{"compound": "C3H6P2O3", "space_group": "Pmn2_1, orthorhombic", "method": "r2SCAN+rVV10 shifted to the HSE06 gap", "refractive index for 589 nm light polarised parallel to the a-axis": 1.71, "refractive index along the b axis at 589 nm": 1.71, "refractive index for 589 nm light polarised parallel to the c-axis": 1.74}
{"compound": "AlCa2GeP", "space_group": "P2_1/m, monoclinic", "method": "r2SCAN shifted to the HSE06 gap", "refractive index along the b axis at 589 nm": 3.97, "principal refractive index at 589 nm (axis inclined 40° to c)": 4.07, "refractive index at 589 nm in a direction 44° from the a axis": 4.18}
{"compound": "C2H2BClF3N", "space_group": "P-1, triclinic", "method": "r2SCAN+rVV10 shifted to the HSE06 gap", "refractive index n for 589 nm light polarised nearly perpendicular to (010)": 1.48, "principal refractive index at 589 nm (axis inclined 19° to c)": 1.61, "refractive index at 589 nm in a direction 22° from the a axis": 1.62}
{"compound": "Br6CrRh", "space_group": "C2, monoclinic", "method": "r2SCAN+U+rVV10 shifted to the HSE06 gap", "refractive index at 589 nm for light polarized nearly perpendicular to the ab plane": 2.38, "refractive index at 589 nm in a direction 4° from the a axis": 2.56, "refractive index along the b axis at 589 nm": 2.56}
{"compound": "AcCsLi2Sb2", "space_group": "P-3m1, trigonal", "method": "r2SCAN+rVV10 shifted to the HSE06 gap", "real part of the refractive index at 589 nm with the electric field perpendicular to c": 4.43, "refractive index for 589 nm light polarised parallel to the c-axis": 3.52}
{"compound": "CH3EuO7S", "space_group": "P4_1, tetragonal", "method": "r2SCAN+rVV10 shifted to the HSE06 gap", "real part of the refractive index at 589 nm with the electric field perpendicular to c": 1.88, "refractive index for 589 nm light polarised parallel to the c-axis": 1.82}
{"compound": "Ag2NiScF7", "space_group": "Imm2", "method": "r2SCAN+U shifted to the HSE06 gap", "refractive index for 589 nm light polarised parallel to the a-axis": 1.61, "refractive index along the b axis at 589 nm": 1.60, "refractive index for 589 nm light polarised parallel to the c-axis": 1.60}
{"compound": "GaSbSr2Te5", "space_group": "Cmc2_1, orthorhombic", "method": "r2SCAN+rVV10 shifted to the HSE06 gap", "refractive index for 589 nm light polarised parallel to the a-axis": 5.18, "refractive index along the b axis at 589 nm": 3.75, "refractive index for 589 nm light polarised parallel to the c-axis": 4.25}
{"compound": "Cu10AlIn", "space_group": "P-62m", "method": "PBEsol", "remark": "doubtful", "n at 589 nm": 1.006}
{"compound": "PbC4O4", "space_group": "I41/amd", "method": "r2SCAN shifted to the HSE06 gap", "real part of the refractive index at 589 nm with the electric field perpendicular to c": 1.71, "refractive index for 589 nm light polarised parallel to the c-axis": 2.11}
{"compound": "F12Ga3K2Li", "space_group": "R-3m, rhombohedral", "method": "r2SCAN shifted to the HSE06 gap", "real part of the refractive index at 589 nm with the electric field perpendicular to c": 1.39, "refractive index for 589 nm light polarised parallel to the c-axis": 1.40}
{"compound": "C7H5Br2NO2", "space_group": "P-1", "method": "r2SCAN+rVV10 shifted to the HSE06 gap", "refractive index at 589 nm in a direction 40° from the a axis": 1.57, "index of refraction at 9° to the b-axis for a wavelength of 589 nm": 2.06, "principal refractive index at 589 nm (axis inclined 40° to c)": 2.25}
{"compound": "AgAu2O4", "space_group": "I41/a", "method": "r2SCAN shifted to the HSE06 gap", "real part of the refractive index at 589 nm with the electric field perpendicular to c": 5.13, "refractive index for 589 nm light polarised parallel to the c-axis": 3.90}
{"compound": "O9P2U2", "space_group": "Cmce, orthorhombic", "method": "r2SCAN+U shifted to the HSE06 gap", "refractive index for 589 nm light polarised parallel to the a-axis": 1.70, "refractive index along the b axis at 589 nm": 1.80, "refractive index for 589 nm light polarised parallel to the c-axis": 1.75}
{"compound": "Cr4LaO12Y3", "space_group": "Pm, monoclinic", "method": "r2SCAN+U shifted to the HSE06 gap", "refractive index along the b axis at 589 nm": 2.14, "refractive index at 589 nm in a direction 8° from the a axis": 2.16, "refractive index at 589 nm for light polarized nearly perpendicular to the ab plane": 2.17}
{"compound": "Cl8FrTl3", "space_group": "P-3m1, trigonal", "method": "r2SCAN+rVV10 shifted to the HSE06 gap", "real part of the refractive index at 589 nm with the electric field perpendicular to c": 1.76, "refractive index for 589 nm light polarised parallel to the c-axis": 1.84}
{"compound": "BiO4V", "space_group": "Pbcn, orthorhombic", "method": "r2SCAN shifted to the HSE06 gap", "refractive index for 589 nm light polarised parallel to the a-axis": 2.47, "refractive index along the b axis at 589 nm": 2.43, "refractive index for 589 nm light polarised parallel to the c-axis": 2.50, "experiment": "refractive index 2.5 (pucherite, at 589 nm, middle principal value), refractive index 2.5 (pucherite, orthorhombic, at 671 nm, middle principal value, lithium line)"}
{"compound": "K3S6SmTm2", "space_group": "C2/m, monoclinic", "method": "r2SCAN+rVV10 shifted to the HSE06 gap", "refractive index along c* at a wavelength of 589 nm": 2.17, "refractive index along the b axis at 589 nm": 2.30, "refractive index for 589 nm light polarised parallel to the a-axis": 2.30}
{"compound": "Zn2(TeO3)F2", "space_group": "Pnma", "method": "r2SCAN shifted to the HSE06 gap", "refractive index for 589 nm light polarised parallel to the a-axis": 1.93, "refractive index along the b axis at 589 nm": 1.94, "refractive index for 589 nm light polarised parallel to the c-axis": 1.85}
{"compound": "C30H24N10O2", "space_group": "P-1", "method": "r2SCAN+rVV10 shifted to the HSE06 gap", "refractive index at 589 nm in a direction 22° from the a axis": 1.61, "principal refractive index at 589 nm (axis inclined 42° to c)": 1.99, "index of refraction at 51° to the b-axis for a wavelength of 589 nm": 2.08}
{"compound": "GeLi2S4Si", "space_group": "Pmn2_1, orthorhombic", "method": "r2SCAN shifted to the HSE06 gap", "refractive index for 589 nm light polarised parallel to the a-axis": 3.13, "refractive index along the b axis at 589 nm": 2.37, "refractive index for 589 nm light polarised parallel to the c-axis": 2.50}
{"compound": "Br6CeCsIn2", "space_group": "R3, rhombohedral", "method": "r2SCAN+U shifted to the HSE06 gap", "real part of the refractive index at 589 nm with the electric field perpendicular to c": 1.86, "refractive index for 589 nm light polarised parallel to the c-axis": 1.84}
{"compound": "Cl4HgPa", "space_group": "Imma, orthorhombic", "method": "r2SCAN+rVV10 shifted to the HSE06 gap", "refractive index for 589 nm light polarised parallel to the a-axis": 1.91, "refractive index along the b axis at 589 nm": 1.94, "refractive index for 589 nm light polarised parallel to the c-axis": 1.87}
{"compound": "CaCdAsH", "space_group": "R-3m", "method": "r2SCAN shifted to the HSE06 gap", "real part of the refractive index at 589 nm with the electric field perpendicular to c": 3.55, "refractive index for 589 nm light polarised parallel to the c-axis": 3.00}